{"compound": "thiospinel CuTi2S4", "space_group": "Fd-3m", "method": "r²SCAN", "volume of the unit cell (Z = 8) [Å³]": 994.6, "volume per atom [Å³]": 17.76}
{"compound": "Fe6SnGe", "space_group": "P4/mmm", "method": "LDA", "cell volume V (8 atoms) [Å³]": 95.43, "volume per atom [Å³]": 11.93}
{"compound": "TiO₂", "space_group": "Pnma", "method": "SevenNet-l3i5 (machine-learned potential)", "unit-cell volume (12 atoms) [Å³]": 205.6}
{"compound": "TaNbW2BC", "space_group": "P1", "method": "PET-OMat-S (machine-learned potential)", "cell volume (Z = 2) [Å³]": 163.0, "volume per atom [Å³]": 13.59}
{"compound": "In₄Al₂P₂Sb₃As", "space_group": "Pm", "method": "GGA-PBEsol", "volume of the conventional unit cell [Å³]": 337.7, "number of formula units Z": 1}
{"compound": "Ir₄Co₅", "space_group": "I4/mmm", "method": "PET-OMat-S (machine-learned potential)", "cell volume V [Å³]": 225.1, "number of formula units Z": 2}
{"compound": "NaSbSe2", "space_group": "Cc", "method": "r²SCAN+rVV10", "volume of the unit cell (Z = 4) [Å³]": 434.9, "volume per atom [Å³]": 27.18}
{"compound": "BaSrRu2O6", "space_group": "Amm2", "method": "SevenNet-l3i5 (machine-learned potential)", "unit cell volume [Å³]": 262.3, "number of formula units Z": 2, "volume per atom [Å³]": 13.12}
{"compound": "CuZn₂GaTe₄", "space_group": "I-42m", "method": "r²SCAN", "conventional cell volume (16 atoms) [Å³]": 447.0, "volume per atom [Å³]": 27.94}
{"compound": "Au₃Ag₄Co₂In₃", "space_group": "P3m1", "method": "GGA-PBEsol", "unit cell volume [Å³]": 204.3, "number of formula units Z": 1}
{"compound": "RhCu₄", "space_group": "I4/m", "method": "HSE", "unit cell volume [Å³]": 123.5, "number of atoms in the cell": 10, "volume per atom [Å³]": 12.35}
{"compound": "Pb3ZnSTeSe2", "space_group": "Amm2", "method": "LDA", "remark": "doubtful: it relaxed to a cell whose proportions differ from the given one's by over 8%", "volume of the unit cell (16 atoms) [Å³]": 427.0, "volume per atom [Å³]": 26.69}
{"compound": "BeSiAs₂", "space_group": "Amm2", "method": "r²SCAN", "cell volume [Å³]": 609.1, "number of formula units Z": 8}
{"compound": "LiMgMnIn12Ga2As16", "space_group": "Fmm2", "method": "r²SCAN+rVV10", "volume of the unit cell [Å³]": 3482, "number of atoms in the cell": 132, "volume per atom [Å³]": 26.38}
{"compound": "HgGa4Sb4Te", "space_group": "R3m", "method": "GGA-PBEsol", "cell volume V (hexagonal axes) [Å³]": 888.6, "number of formula units Z": 3, "volume per atom [Å³]": 29.62}
{"compound": "K₂SrPuF₈", "space_group": "I-4m2", "method": "r²SCAN", "unit cell volume (Z = 2) [Å³]": 392.4, "volume per atom [Å³]": 16.35}
{"compound": "Nb₆WRh", "space_group": "I4/mmm", "method": "r²SCAN", "cell volume [Å³]": 274.5, "number of formula units Z": 2}
{"compound": "HfTiN", "space_group": "Pm", "method": "PET-OMat-S (machine-learned potential)", "volume of the conventional unit cell [Å³]": 167.8, "number of atoms in the cell": 12, "volume per atom [Å³]": 13.98}
{"compound": "MgIn₁₀Se₁₀S₆", "space_group": "C2/m", "method": "r²SCAN+rVV10", "unit-cell volume (Z = 2) [Å³]": 1347}
{"compound": "CdHgZnTe₃", "space_group": "Imm2", "method": "GGA-PBE", "volume of the unit cell [Å³]": 408.6, "number of atoms in the cell": 12, "volume per atom [Å³]": 34.05}
{"compound": "LaCu2AsP", "space_group": "Cmmm", "method": "PET-OMat-S (machine-learned potential)", "cell volume V (20 atoms) [Å³]": 359.3, "volume per atom [Å³]": 17.97}
{"compound": "Mg3Pd2AuGa3", "space_group": "P-62m", "method": "GGA-PBEsol", "unit-cell volume [Å³]": 149.3, "number of formula units Z": 1, "volume per atom [Å³]": 16.59}
{"compound": "LiNbOsGe", "space_group": "F-43m", "method": "LDA", "volume of the unit cell (Z = 4) [Å³]": 224.1}
{"compound": "stishovite (SiO₂)", "space_group": "P4₂/mnm", "method": "non-SCC DFTB (tight binding)", "cell volume V (Z = 2) [Å³]": 44.88}